Calculations on AsGe2PRu4Sr2 (Amm2, No. 38) with AM05 yield a unit-cell volume of 365.5 Å³, a number of formula units Z of 2 and a volume per atom of 18.27 Å³. Calculations on O6Sr2TiV (I4/mmm, No. 139) with HSE06 yield a unit-cell volume of 232.0 Å³ and a number of atoms in the cell of 20. With PET-OMat-S (machine-learned potential), we obtain for NbTi3Zn8 (P3m1, No. 156) a unit-cell volume of 182.4 Å³ and a number of atoms in the cell of 12. With r2SCAN, we obtain for InNaS2 (P-3m1, No. 164) a unit-cell volume of 84.31 Å³ and a number of atoms in the cell of 4. With PBE, we obtain for IrNi3Si8 (P4/mmm, No. 123) a unit-cell volume of 167.0 Å³ and a number of atoms in the cell of 12. Calculations on Cl2Cs4FH (P2/m, No. 10) with r²SCAN+rVV10 yield a unit-cell volume of 274.2 Å³ and a number of formula units Z of 1. Calculations on O7Si2Ti2 (C2/m, No. 12) with r²SCAN+U yield a unit-cell volume of 243.3 Å³ and a number of atoms in the cell of 22. Calculations on HfW3C2N2 (R-3m) with HISS yield a unit-cell volume (hexagonal axes, Z = 3) of 251.2 Å³. Calculations on Ag6PO5Br (F-43m) with PBEsol yield a unit-cell volume (52 atoms) of 828.5 Å³. Calculations on Ag2CoO2 (R-3m, No. 166) with r²SCAN+U+rVV10 yield a unit-cell volume (hexagonal axes) of 172.1 Å³ and a number of formula units Z of 3. With LDA, we obtain for Au2ZnGeS4 (I-4) a unit-cell volume (16 atoms) of 325.6 Å³ and a volume per atom of 20.35 Å³. With SevenNet-0 (machine-learned potential), we obtain for AgBi3Br2O4 (Amm2, No. 38) a unit-cell volume of 401.6 Å³, a number of formula units Z of 2 and a volume per atom of 20.08 Å³. Calculations on C2K2MgO6 (R-3m, No. 166) with PBE0 yield a unit-cell volume (hexagonal axes, Z = 3) of 404.2 Å³. With PBE, we obtain for Ge2Si4Ta2W (C2, No. 5) a unit-cell volume of 268.7 Å³, a number of formula units Z of 2 and a volume per atom of 14.93 Å³. With MACE-MPA-0 (machine-learned potential), we obtain for HfRuTiSi2 (I-4m2) a unit-cell volume of 154.9 Å³ and a number of formula units Z of 2. Calculations on AgRu3Si4Yb2 (C222, No. 21) with r²SCAN-L yield a unit-cell volume (20 atoms) of 341.4 Å³.